- LaBN2 in P-1, #2, at 300 K: r²SCAN lattice thermal conductivity 4.0 W m-1 K-1, lattice thermal conductivity κl in the absence of isotopic disorder 4.0 W m-1 K-1, lattice thermal conductivity at a crystallite size of 100 nm 2.7 W m-1 K-1, lattice heat diffusivity 1.9 mm²/s, isochoric volumetric heat capacity 2.06 MJ/(m³ K), heat-capacity-weighted relative anharmonic linewidth (% of phonon frequency) 1.3
- CoS2O8 in C2/m, #12, at 300 K: r2SCAN+U+rVV10 κph ∥ b 0.62 W m-1 K-1